DFT results

formula & space group & theory & lowest dynamically stable temperature from SCPH with a PBEsol-corrected potential [K] & static frequency ω of the lowest-lying unit-cell-doubling phonon at room temperature by SCPH on a PBEsol-corrected potential [cm-1] & static SCPH frequency of the lowest Γ-point optical mode at room temperature with a PBEsol-corrected potential [cm-1] & lowest static phonon frequency in the supercell at room temperature from SCPH with a PBEsol-corrected machine-learning potential [cm-1] & SCPH phonon entropy at room temperature using a machine-learned potential corrected to PBEsol [J/(mol K)] & vibrational free energy at room temperature (SCPH, PBEsol-corrected ML potential) [meV/atom] \\
\hline
KBaI3 & R3c & self-consistent phonons (a learned potential corrected by PBEsol, on DFT's structure as the potential relaxed it when warm) & 0.0 & 13 & 26 & 10 & 290.0 & -102.1 \\